Computed values

compound  space group  functional  result
Pd3CuSn2Sb6  R-3, No. 148  BEEF-vdW  cell volume (hexagonal axes) 873.9 Å³; number of atoms in the cell 36
Sr2ScTaO6  P4/mmm, No. 123  MACE-MPA-0 (machine-learned potential)  unit cell volume 137.2 Å³; number of formula units Z 1